r2SCAN meta-GGA run on Mg-Cu-Zn compound Mg6CuZn (space group I4/mmm, tetragonal) finished: unit-cell volume = 309.6 Å³, number of atoms in the cell = 16